DFT results

Formula, Space group, Theory, Maximum altermagnetic splitting ΔE_max [eV], Average altermagnetic spin splitting [eV], Energy gain of the most stable altermagnetic configuration over the lowest non-altermagnetic one [meV per magnetic atom]
manganese rhodium oxide MnRhO4, "I41md, no. 109", r2SCAN meta-GGA, 0.39, 0.060, 1.3
Tc2PrSrO5N, "I222, no. 23", r2SCAN meta-GGA, 0.16, 0.047, 25.6
lithium nickelate, "I41/a, no. 88", r²SCAN+U, 0.28, 0.082, 1.5
yttrium chromite, "R3c, no. 161", r²SCAN+U, 0.13, 0.022, 8.9